In₂NAs (R3m); PET-OMat-S (machine-learned potential); unit cell volume (hexagonal axes, Z = 3): 267.7 Å³